Calculated properties

Crystal; Symmetry; Method; Remark; Result
NiSc₂O₄; R3̄m, No. 166; r2SCAN+U; the magnetic order is undecided; M_tot 2.00 μB per formula unit
KMo₃O₆; P1̄, No. 2; r²SCAN; -; net moment per formula unit 0.00 μB
Co₂PtNi₈; C2/m, No. 12; r²SCAN; -; total magnetic moment 9.74 μB/formula unit
CuHf; Pm-3m; WC; doubtful; M_tot 0.00 μB per formula unit